Computed values

Q: What does GGA-PBEsol give for LaScGeH [I4/mmm]?
A: The volume is 19.1 Å³/atom.

Q: What does r²SCAN give for Cs2AgBiBr6 [Fm-3m]?
A: The unit-cell edge length a is 11.34 angstrom, the density ρ is 4.836 g/cm3, the average nearest-neighbour interatomic distance is 3.057 angstrom, the shortest Br nearest-neighbour distance is 2.813 angstrom and the distance from bromine to the furthest atom in its first coordination sphere is 2.857 angstrom.
Experiment gives it a = 11.271 Å (double perovskite).